Computed values

At the HSE level, La2SnSe (I4_1/amd) shows a total magnetic moment of 0.00 μB per formula unit. According to rev-vdW-DF2, h-YMO (P6_3cm) has a net magnetic moment of 1.33 μB/formula unit. At the r²SCAN level, 1T-lithium titanium disulfide (P-3m1) (remark: the magnetic order is undecided) shows a net moment of 0.89 μB/formula unit. At the r²SCAN level, Ba2GaF8 (P-1) shows a total spin moment of 1.00 μB per formula unit. According to r²SCAN+U, KAgFe4O8 (R3m) (remark: the magnetic order is undecided) has a magnetic moment of 0.00 μB/formula unit. At the TPSS level, Co2NiCu3 (P3m1) (remark: another spin order may be lower) shows a magnetic moment of 3.86 μB/formula unit. According to GGA-PBE, WIr3 (Pm-3m) has a net moment per formula unit of 0.00 μB. At the r²SCAN level, TiMo2NbO8 (C2/m) (remark: not the ground state) shows a total spin moment per formula unit of 4.26 μB. At the r²SCAN+rVV10 level, Na2SbAsSe4 (P1) shows a total magnetic moment per formula unit of 0.00 μB. At the r²SCAN+U+rVV10 level, TlCrSn2Cl8 (P-1) shows a total spin moment of 3.0 μB/formula unit. According to r²SCAN, FeIr2Al3 (P4/mmm) has a net magnetic moment of 0.09 μB per formula unit. According to HSE, TiMnS4 (P2/m) (remark: other calculations of this phase find no net moment) has a total spin moment per formula unit of 3.0 μB. At the r²SCAN+U+rVV10 level, NiGeO3 (C2/c) shows a magnetic moment of 0.00 μB per formula unit. According to GGA-PBEsol, EuAu2Ge2 (I4/mmm) (remark: other calculations of this phase find no net moment) has a total spin moment of 6.83 μB/formula unit. According to r²SCAN+rVV10, Li6HgBi (P4/mmm) has a net magnetic moment of 0.00 μB/formula unit. According to r²SCAN+U, Bi4CuCoO8 (P4/n) has a magnetic moment of 0.00 μB/formula unit. According to r²SCAN+U, Ba3Cu26O16 (R32) has a magnetic moment of 0.00 μB per formula unit. At the LAK level, Co4SnGe (P-6m2) (remark: another spin order may be lower) shows a magnetic moment of 5.47 μB per formula unit. According to HSE06+D3, Y2TeS2 (Immm) has a magnetic moment of 0.00 μB/formula unit. According to r²SCAN+rVV10, Li4Hg3Sb (I4/mmm) has a net moment of 0.00 μB/formula unit. According to r²SCAN+rVV10, RbCeS2 (R-3m) has a magnetic moment of 1.0 μB per formula unit. At the r²SCAN level, TaTcO4 (I4_1md) shows a M_tot per f.u. of 0.00 μB. At the r²SCAN level, NaGdCl4 (P-1) (remark: the magnetic order is undecided) shows a net moment of 7.00 μB/formula unit. According to HSE, Ta4TiCN4 (P3m1) (remark: another spin order may be lower) has a M_tot per f.u. of 0.59 μB. At the r²SCAN level, NbP (niobium phosphide) (P6_3/mmc) shows a magnetic moment per formula unit of 0.00 μB. At the r²SCAN level, CrAu3 (Pmmn) shows a magnetic moment per formula unit of 0.00 μB. According to r²SCAN+rVV10, Tl3Cr2PuTe6 (C2/m) has a magnetic moment of 11.07 μB per formula unit. At the DFT-LDA level, PdV2Te6 (C2/m) (remark: other calculations of this phase find no net moment) shows a net magnetic moment of 2.09 μB per formula unit. According to r²SCAN+rVV10, RbBCl4 (I4_1/a) has a M_tot per f.u. of 0.00 μB. At the BLYP level, Tl2MnSnTe4 (I-42m) shows a net magnetic moment of 0.00 μB per formula unit. At the r²SCAN level, Bi2InSe4I (R3m) shows a magnetic moment per formula unit of 0.00 μB. According to r²SCAN, MgTi4C3N2 (R-3m) has a total spin moment per formula unit of 0.00 μB.